Simulation summary

Compound; Space group; System; Method; Remark; Average electron effective mass [m_0]
Ba2C4O4N4; #2; -; DFT-r2SCAN; -; 1.80
RhLaH6; #166; -; DFT (LDA); -; 0.51
yavapaiite-type BaGeP2O8; -; -; DFT-r2SCAN; -; 0.65
SnSb2F8; #12; -; r²SCAN+rVV10; -; 1.50
Sm4N2S3; #12; -; DFT-r2SCAN; -; 1.10
C4H7InO5; Cmcm; -; r²SCAN+rVV10; -; 0.82
InPS4; #82; -; DFT-r2SCAN; -; 0.59
ScYLa2O6; #14; -; DFT-r2SCAN; -; 1.90
Rh3TeBr7; #156; -; r²SCAN+rVV10; -; 1.00
MgNiC2O6; R-3; -; DFT-r2SCAN; doubtful; 3.65
Zn3BeS2Te2; #38; -; EV93; -; 0.25
BSe; #166; under 3 GPa; HSE03; -; 0.32